DFT results

Ga$_{2}$S$_{2}$Te (No. 109) / optPBE-vdW / volume of the unit cell 534.5 Å³ / number of atoms in the cell 20
FeCoPd$_{4}$Ni$_{5}$ (No. 8) / MACE-MPA-0 (machine-learned potential) / volume of the unit cell (Z = 2) 281.5 Å³
BaAl$_{2}$Si$_{2}$ (No. 139) / r2SCAN / volume of the unit cell (10 atoms) 230.2 Å³
NbMoO$_{2}$ (No. 166) / r2SCAN / volume of the unit cell (hexagonal axes) 436.0 Å³ / number of formula units Z 9